Q: What does r²SCAN give for the strontium zirconium nitride SrZr4N6 (Cmcm, No. 63)?
A: The elastic modulus c44 is 118 GPa, the elastic modulus c55 is 82.9 GPa and the elastic modulus c66 is 98.3 GPa.

Q: What does r²SCAN give for V5Ru6Zn (Cmmm)?
A: The elastic modulus c11 is 408 GPa, the elastic modulus c12 is 177 GPa, the elastic modulus c13 is 190 GPa, the elastic modulus c22 is 396 GPa, the elastic modulus c23 is 186 GPa and the elastic modulus c33 is 385 GPa.

Q: What does r²SCAN+U give for the zinc nickel oxide ZnNi2O4 (I4_1/a, No. 88)?
A: The elastic modulus c16 is -2.5 GPa.

Task: estimate the r²SCAN result for Hf6Zn7 (R-3m).
Answer: elastic modulus c11 215 GPa, elastic modulus c12 79.0 GPa, elastic modulus c13 66.3 GPa, elastic modulus c33 211 GPa, elastic modulus c44 67.5 GPa and elastic modulus c14 3.7 GPa

Task: estimate the r²SCAN result for Y2PdCu3 intermetallic (Pmm2, No. 25).
Answer: elastic modulus c11 104 GPa, elastic modulus c12 65.4 GPa, elastic modulus c13 63.4 GPa, elastic modulus c22 138 GPa, elastic modulus c23 114 GPa and elastic modulus c33 142 GPa

Q: What does r²SCAN+rVV10 give for SrCaZnSbAs (Cmc21)?
A: The elastic modulus c44 is 16.7 GPa, the elastic modulus c55 is 38.5 GPa and the elastic modulus c66 is 30.6 GPa.

Q: What does r²SCAN give for Sr3Ca (Pmmm)?
A: The elastic modulus c44 is 10.7 GPa, the elastic modulus c55 is 3.6 GPa and the elastic modulus c66 is 13.9 GPa.

Q: What does r²SCAN+rVV10 give for PtSbSe4 (C2/m, No. 12)?
A: The elastic modulus c46 is -0.3 GPa.

Q: What does r²SCAN give for the rhodium palladium boride Rh3PdB2 (Pm, No. 6)?
A: The elastic modulus c44 is 50.6 GPa, the elastic modulus c55 is 69.6 GPa, the elastic modulus c66 is 106 GPa, the elastic modulus c15 is -3.2 GPa, the elastic modulus c25 is 6.1 GPa and the elastic modulus c35 is 19.9 GPa.

Q: What does r²SCAN+U and HSE06 give for the yttrium tungsten oxide Y3WO7 (C222_1, No. 20)?
A: The elastic modulus c44 is 97.6 GPa, the elastic modulus c55 is 94.8 GPa and the elastic modulus c66 is 26.7 GPa.

Task: estimate the r²SCAN+rVV10 result for the barium tin telluride BaSn2Te3 (C2/c, No. 15).
Answer: elastic modulus c46 -1.4 GPa